Au2Ba6AsI3 in C2/m | r2SCAN+rVV10 | formation energy -1.35 eV/atom
AlZnNSe in R3m | GGA-PBEsol | formation energy -0.60 eV/atom
Cu3KRb2P2 in R-3m | r2SCAN+rVV10 | formation energy -0.36 eV/atom
Ga3In3Co4Mn2 in I4/mmm | vdW-DF-cx (remark: doubtful: it includes the strain energy of another functional's geometry) | formation energy 0.06 eV/atom
PdHf4C2 in Cmcm | r²SCAN | formation energy -0.83 eV/atom
OsRuNaKO6 in R-3 | r2SCAN+rVV10 | formation energy -1.44 eV/atom
Y3AgS in Pnma | r²SCAN | formation energy -1.03 eV/atom
InCuCa2 in P4/mmm | r²SCAN | formation energy -0.27 eV/atom
Ra3Fe2CmO9 in P-3m1 | r2SCAN+U | formation energy -2.41 eV/atom
Ir2Ta3Zr3 in R32 | HSE06 (remark: doubtful: it includes the strain energy of another functional's geometry) | formation energy -0.49 eV/atom
Co2WB4 in Immm | BEEF-vdW | formation energy -0.34 eV/atom
AlTaCd2B8 in P6/mmm | MS0 | formation energy 0.05 eV/atom